Sn4CSi3 (Pmm2) by DFT (LDA) -> unit cell volume 188.5 Å³, number of formula units Z 1
wurtzite HgSe by revPBE+D3 -> unit cell volume 117.3 Å³, number of atoms in the cell 4, volume per atom 29.31 Å³
Cs5AuSOSe (P4mm) by DFT (LDA) -> unit cell volume (Z = 1) 353.6 Å³
LaCePd6 (P4/mmm) by DFT (r2SCAN) -> unit cell volume 144.9 Å³, number of atoms in the cell 8
TiV8 (C2/m) by DFT (r2SCAN) -> unit cell volume 254.2 Å³, number of atoms in the cell 18
Hf3N2 (P6_3mc) by r²SCAN+rVV10 -> unit cell volume (Z = 2) 137.5 Å³
beta-ThSi2 by SevenNet-0 (machine-learned potential) -> unit cell volume 61.45 Å³, number of atoms in the cell 3
Cd2ZnS2Se (P3m1) by Stillinger-Weber (force field) -> unit cell volume 144.9 Å³, number of formula units Z 1
Pd2PtCdIn2 (Pmc2_1) by DFT (r2SCAN) -> unit cell volume 208.4 Å³, number of atoms in the cell 12
SnTe (P6_3/mmc) by PET-MAD-S 1.6 (machine-learned potential) -> unit cell volume (Z = 2) 132.2 Å³
Ag2ZnIn2S5 (Cm) by DFT (r2SCAN) -> unit cell volume (20 atoms) 469.4 Å³
Cs2PdSe2 (Pbam) by DFT (r2SCAN) -> unit cell volume (10 atoms) 328.4 Å³
Hf2NbAu (P4/mmm) by DFT-PBEsol -> unit cell volume 75.90 Å³, number of formula units Z 1
Mg4S3O5 (R3) by DFT-PBEsol -> unit cell volume (hexagonal axes, Z = 3) 452.3 Å³, volume per atom 12.56 Å³
HfTa2Nb (F-43m) by DFT (r2SCAN) -> unit cell volume 301.4 Å³, number of atoms in the cell 16
CsSi (Cmcm) by SevenNet-0 (machine-learned potential) -> unit cell volume 301.3 Å³, number of atoms in the cell 8
TiZn2Al (P4/mmm) by DFT (r2SCAN) -> unit cell volume 59.00 Å³, number of atoms in the cell 4
Nb5Si3 (P63/mcm) by PET-OMat-S (machine-learned potential) -> unit cell volume 264.1 Å³, number of atoms in the cell 16
PbSnO3 (I4/mcm) by rSCAN -> unit cell volume 266.4 Å³, number of formula units Z 4
cubic antiperovskite Ca3GeO (Pm-3m) by MACE-MPA-0 (machine-learned potential) -> unit cell volume (Z = 1) 109.3 Å³, volume per atom 21.86 Å³
Ru2ZrGe (P4/mmm) by TM -> unit cell volume 60.49 Å³, number of formula units Z 1
Al5N2As3 (Imm2) by DFT-PBEsol -> unit cell volume (Z = 2) 335.4 Å³, volume per atom 16.77 Å³
Ca9Pd (P63/mcm) by DFT (r2SCAN) -> unit cell volume (Z = 2) 804.0 Å³
Sc2Mg12N3 (R-3m) by DFT-PBEsol -> unit cell volume (hexagonal axes, Z = 3) 944.0 Å³